Computed values

- C$_{18}$H$_{20}$O$_8$P$_2$Pb in C2: r2SCAN+rVV10 principal EFG component V$_{zz}$ at the Pb site -12.3 ×10²¹ V/m², η$_Q$(Pb) 0.35, principal EFG component V$_{zz}$ at the P site -1.65 ×10²¹ V/m², η$_Q$(P) 0.93
- LiCdIn$_2$Cl$_5$ (lithium cadmium indium chloride) in Cmc2$_1$: r2SCAN+rVV10 principal EFG component V$_{zz}$ at the Li site 0.093 ×10²¹ V/m², η$_Q$(Li) 0.42, Li quadrupolar coupling constant C$_Q$ (absolute value) 0.090 MHz, highest NQR transition frequency for Li 0.046 MHz, principal EFG component V$_{zz}$ at the Cd site 2.30 ×10²¹ V/m², η$_Q$(Cd) 0.50
- Sr$_2$InGaTe$_5$ (strontium indium gallium telluride) in Cmc2$_1$: r2SCAN+rVV10 principal EFG component V$_{zz}$ at the In site 2.52 ×10²¹ V/m², η$_Q$(In) 0.27, In quadrupolar coupling constant C$_Q$ (absolute value) 47.1 MHz, highest NQR transition frequency for In 7.80 MHz, principal EFG component V$_{zz}$ at the Ga site -2.05 ×10²¹ V/m², η$_Q$(Ga) 0.92
- intermetallic BaSrMgBi$_2$ in Cmc2$_1$: r2SCAN+rVV10 principal EFG component V$_{zz}$ at the Ba site 5.42 ×10²¹ V/m², η$_Q$(Ba) 0.44, Ba quadrupolar coupling constant C$_Q$ (absolute value) 30.9 MHz, highest NQR transition frequency for Ba 16.0 MHz, principal EFG component V$_{zz}$ at the Sr site 2.68 ×10²¹ V/m², η$_Q$(Sr) 0.21
- RbFeCrF6 in C2: r2SCAN+U principal EFG component V$_{zz}$ at the Rb site -5.09 ×10²¹ V/m², η$_Q$(Rb) 0.10, Rb quadrupolar coupling constant C$_Q$ (absolute value) 16.4 MHz, highest NQR transition frequency for Rb 8.23 MHz, principal EFG component V$_{zz}$ at the Fe site 18.8 ×10²¹ V/m², η$_Q$(Fe) 0.43
- PtGaSi (platinum gallium silicide) in P4/nmm: r²SCAN principal EFG component V$_{zz}$ at the Ga site -0.56 ×10²¹ V/m², η$_Q$(Ga) 0.00, Ga quadrupolar coupling constant C$_Q$ (absolute value) 2.31 MHz, highest NQR transition frequency for Ga 1.16 MHz, η$_Q$(Si) 0.00
- TiSn$_2$O$_6$ (titanium tin oxide) in P4$_2$/mnm: r²SCAN principal EFG component V$_{zz}$ at the Ti site 2.64 ×10²¹ V/m², η$_Q$(Ti) 0.46, Ti quadrupolar coupling constant C$_Q$ (absolute value) 15.8 MHz, highest NQR transition frequency for Ti 3.31 MHz, principal EFG component V$_{zz}$ at the Sn site 4.55 ×10²¹ V/m², η$_Q$(Sn) 0.69
- intermetallic V$_3$WCr in C2/m: r²SCAN principal EFG component V$_{zz}$ at the W site -2.44 ×10²¹ V/m², η$_Q$(W) 0.34, principal EFG component V$_{zz}$ at the Cr site -0.69 ×10²¹ V/m², η$_Q$(Cr) 0.21, Cr quadrupolar coupling constant C$_Q$ (absolute value) 2.50 MHz, highest NQR transition frequency for Cr 1.26 MHz